DFT results

ordered Cd$_{0.5}$Mg$_{0.5}$Te (#160); PET-OMAD-S (machine-learned potential); lowest optical phonon frequency at Γ (imaginary shown as negative): 27.28 cm^-1; linear CTE α$_{avg}$ (300 K): 8.712 ppm/K; macroscopic Grüneisen parameter at 300 K: 0.843; heat capacity at 300 K under constant pressure: 48.20 J/(mol K); S_298.15: 86.82 J/(mol K)
ScYGaN$_{3}$ (#156); PBEsol; heat capacity at 300 K under constant pressure: 122.58 J/(mol K); S_298.15: 119.76 J/(mol K); polarization-averaged long-wavelength refractive index: 3.133
Cs$_{2}$W$_{3}$O$_{9}$(TeO$_{3}$) (#173), element: Te; r2SCAN, harmonic; ratio of the frequencies just above and just below the lowest phonon gap in r2SCAN (1 for a gapless spectrum): 1.02; r2SCAN ZPE: 65.0 meV atom⁻¹; phonon entropy at 298 K calculated with r2SCAN: 443 J/(mol K); mean vibration frequency of tellurium atoms with the r²SCAN meta-GGA: 193 cm^-1; tellurium mean force constant ⟨F⟩ calculated with r2SCAN: 481 N/m; RMS displacement of Te along one axis at 0 K (r2SCAN): 0.034 Å
LaMgAl$_{2}$ (#63); a learned potential, quasi-harmonic to first order, at constant pressure, on a structure that the potential relaxed and DFT didn't; MLIP-predicted specific heat at constant pressure at 300 K: 93.2 J/(mol K)
LaNiSb (#194); PBEsol, quasi-harmonic to first order, at constant pressure, with the electrons' part, if any; isobaric heat capacity C$_{p}$ at 300 K (PBEsol): 74.1 J/(mol K)
rock-salt calcium sulphide (CaS); PET-OMAD-S (machine-learned potential); linear CTE α$_{avg}$ (300 K): 12.23 ppm/K; macroscopic Grüneisen parameter at 300 K: 1.298; heat capacity at 300 K under constant pressure: 46.80 J/(mol K); S_298.15: 56.82 J/(mol K) [experiment: linear thermal expansion coefficient = 17 10⁻⁶/K (rock salt, 298 K), heat capacity = 11.32 cal/(mol K) (295 K), standard entropy = 56.5 J/(mol K) (B1, 298 K)]
NiCoSe$_{2}$ (#164), double counting: fixed, kelvin: 600; PBEsol+DMFT at 600 K with a fixed double counting; magnetic-ion PDOS normalized to the total DOS at the poorer DMFT gap edge (0 when the gap is absent or determined by a wide band): 0.0 %; electronic heat capacity coefficient by DMFT: 18.4 mJ/(mol K²)
TiMo (#221); PET-OMAD-S (machine-learned potential); linear CTE α$_{avg}$ (300 K): 9.335 ppm/K; macroscopic Grüneisen parameter at 300 K: 1.771; heat capacity at 300 K under constant pressure: 47.52 J/(mol K); S_298.15: 64.76 J/(mol K)